First-principles data

SevenNet-l3i5 (machine-learned potential) run on Hf₂N₂O in I4/mmm, No. 139 finished: volume of the unit cell (10 atoms) = 174.5 Å³
GGA-PBEsol run on CoRu2PtNi3 in Imm2 finished: volume of the unit cell (Z = 2) = 167.5 Å³
PET-OMat-S (machine-learned potential) run on MgLi₂Sn in Fm-3m, No. 225 finished: volume of the unit cell = 295.4 Å³, number of formula units Z = 4
r²SCAN run on CdGaAsS in R3m, No. 160 finished: volume of the unit cell (hexagonal axes, Z = 3) = 287.0 Å³, volume per atom = 23.92 Å³
r²SCAN run on AgTlTe2 in I-42d finished: volume of the unit cell (16 atoms) = 564.0 Å³
GGA-PBE run on HfZr2MoC4 in Cm finished: volume of the unit cell = 194.0 Å³, number of atoms in the cell = 16
r²SCAN run on Cs₄IrO₄ in C2/m, No. 12 finished: volume of the unit cell = 447.1 Å³, number of atoms in the cell = 18, volume per atom = 24.84 Å³
HSE06 run on MgCdTe2 in P-4m2 finished: volume of the unit cell = 138.1 Å³, number of atoms in the cell = 4, volume per atom = 34.53 Å³
r²SCAN run on Li₄RaSb₂ in R-3m, No. 166 finished: volume of the unit cell (hexagonal axes, Z = 3) = 542.2 Å³
r²SCAN run on Sc₂MgO₄ in R3m, No. 160 finished: volume of the unit cell (hexagonal axes, Z = 3) = 255.0 Å³, volume per atom = 12.14 Å³
r²SCAN run on Ru₂Ir₃Zn in P4/mmm, No. 123 finished: volume of the unit cell = 83.22 Å³, number of formula units Z = 1
r²SCAN run on Zr2Nb2CN3 in P4mm finished: volume of the unit cell = 92.53 Å³, number of atoms in the cell = 8, volume per atom = 11.57 Å³
r2SCAN+rVV10 run on Sr₂OF₂ in P4₂/mcm, No. 132 finished: volume of the unit cell = 207.7 Å³, number of atoms in the cell = 10
LDA run on SnGe₂Pb₂ in Cm, No. 8 finished: volume of the unit cell = 594.7 Å³, number of formula units Z = 4, volume per atom = 29.73 Å³
rev-vdW-DF2 run on Ta₃Te₄ in P6₃/m, No. 176 finished: volume of the unit cell (14 atoms) = 359.9 Å³
MACE-MPA-0 (machine-learned potential) run on Ag₃Na₅O₄ in I4/mmm, No. 139 finished: volume of the unit cell = 405.5 Å³, number of formula units Z = 2